DFT results

At the DFT (r2SCAN) level, ZrRh2IrB (space group P4/mmm) shows an energy above hull of 81 meV/atom, a cohesive energy of 6.74 eV/atom, a states at Fermi level of 0.03 per eV per atom, an unenhanced Sommerfeld coefficient of 0.35 mJ/(mol K²), a density of 11.84 g/cm³ and a formation energy with spin-orbit coupling of -0.751 eV/atom. According to DFT (r2SCAN), Mg2Ag5Ga4 (space group Immm) has an energy above hull of 82 meV/atom, a cohesive energy of 2.66 eV/atom, a states at Fermi level of 0.28 per eV per atom, an unenhanced Sommerfeld coefficient of 7.3 mJ/(mol K²) and a density of 7.00 g/cm³.